Calculated properties

Crystal, Symmetry, Functional, Result
Chevrel-phase YMo6S8, -, r2SCAN meta-GGA, "Y 4d orbital occupancy per atom 1.7; Mo 4d orbital occupancy per atom 5.2; molybdenum 4d band centre (filled states only, Fermi level at zero) -2.64 eV; S 3p orbital occupancy per atom 4.5; sulfur 3p band centre (filled states only, Fermi level at zero) -3.95 eV"
ZnMnIn4Se8, P-4, r²SCAN+rVV10, In 5p orbital occupancy per atom 1.6; Se 4p orbital occupancy per atom 4.6; centre of gravity of the occupied Se 4p states with respect to the top of the valence band -2.27 eV
Zr4Cu2C, Fd-3m, r2SCAN meta-GGA, "Zr 4d orbital occupancy per atom 3.1; zirconium 4d band centre (filled states only, Fermi level at zero) -1.88 eV; Cu 3d orbital occupancy per atom 9.6; copper 3d band centre (filled states only, Fermi level at zero) -3.35 eV; C 2p orbital occupancy per atom 3.3; carbon 2p band centre (filled states only, Fermi level at zero) -2.91 eV"
Ta2IrS6, C2/m, r²SCAN+rVV10, "Ir 5d orbital occupancy per atom 7.6; iridium 5d band centre (filled states only, Fermi level at zero) -2.49 eV; Ta 5d orbital occupancy per atom 3.7; S 3p orbital occupancy per atom 4.4; sulfur 3p band centre (filled states only, Fermi level at zero) -3.28 eV"